Simulation summary

LuNi$_4$Sn intermetallic in #216, (1 0 0) facet; r2SCAN meta-GGA (remark: on (100), nearest to Ni); energy of NH3's fragments side by side in r2SCAN -1.59 eV
titanium tantalum carbide Ti$_5$TaC$_6$ in #12, (1 3 1) facet; r2SCAN meta-GGA (remark: on (131), N next to Ti, H to C); energy of NH3's fragments side by side in r2SCAN 0.11 eV